DFT results

Calculations on WFePt₂ [I4/mmm] with LDA, by the generalised Bloch theorem yield a gain of a spin spiral over the lowest collinear order, by the generalised Bloch theorem of 0.0 meV per magnetic atom.
Calculations on Mo3S4 [R-3] with r2SCAN meta-GGA yield a resistivity rise at 300 K of 0.36 % per K, a resistivity at 77 K of 83 μΩ cm, a resistivity of 8nm wire along best of three axes at 300 K of 550 μΩ cm, a current weighted mean free path at 300 K of 0.90 nm, a Drude lifetime at 300 K of 3.5 fs and an electronic thermal conductivity by Wiedemann Franz at 300 K of 1.4 W/(m K).